With PET-OMat-S (machine-learned potential), we obtain for VAs (P63/mmc) a unit cell volume of 61.34 Å³, a number of formula units Z of 2 and a volume per atom of 15.34 Å³.
With DFT (LDA), we obtain for SnSi₃ (P3m1, #156) a conventional cell volume of 90.25 Å³, a number of formula units Z of 1 and a volume per atom of 22.56 Å³.
Calculations on Zr₂ZnSi₂ (C2/c, #15) with PET-OMat-S (machine-learned potential) yield a conventional cell volume of 340.1 Å³, a number of atoms in the cell of 20 and a volume per atom of 17.00 Å³.
With DFT-PBE, we obtain for perovskite-type YRh₃B (Pm-3m, #221) a conventional cell volume of 74.09 Å³ and a number of atoms in the cell of 5.
Calculations on Mg₆IrPd₂ (P-3m1, #164) with DFT-r2SCAN yield a unit cell volume of 154.3 Å³, a number of atoms in the cell of 9 and a volume per atom of 17.14 Å³.
Calculations on SrMgZnAuGa2 (C2/m) with DFT-r2SCAN yield a cell volume V (24 atoms) of 503.0 Å³.
With r2SCAN+rVV10, we obtain for Bi₂CdSe₄ (C2/m, #12) a unit cell volume (28 atoms) of 768.9 Å³ and a volume per atom of 27.46 Å³.
Calculations on Ba₂STe (R-3m, #166) with DFT-PBEsol yield a unit cell volume (hexagonal axes) of 437.1 Å³ and a number of formula units Z of 3.
Calculations on V₂Ru₃Si (P-3m1, #164) with DFT-r2SCAN yield a cell volume (Z = 1) of 77.88 Å³.
With MACE-MPA-0 (machine-learned potential), we obtain for Mn2Co3Ge (P-3m1) a cell volume (Z = 1) of 71.00 Å³ and a volume per atom of 11.83 Å³.
Calculations on Sc₂Ti₂O₇ (C2/m, #12) with r2SCAN+U yield a cell volume (Z = 2) of 288.6 Å³.
With RPBE, we obtain for WC-type niobium nitride (P-6m2, #187) a unit cell volume (Z = 1) of 22.24 Å³.
Calculations on FeNiSi (Pnma) with DFT-r2SCAN yield a unit cell volume (Z = 4) of 133.3 Å³ and a volume per atom of 11.11 Å³.
Calculations on MnV2O7 (C2) with r2SCAN+U yield a volume of the unit cell of 248.8 Å³ and a number of atoms in the cell of 20.
With DFT-PBE, we obtain for potassium tetrachloroborate (I-42m, #121) a unit-cell volume (12 atoms) of 354.8 Å³.
Calculations on CoNiCu₄ (P4/mmm, #123) with optPBE-vdW yield a unit cell volume (6 atoms) of 70.30 Å³.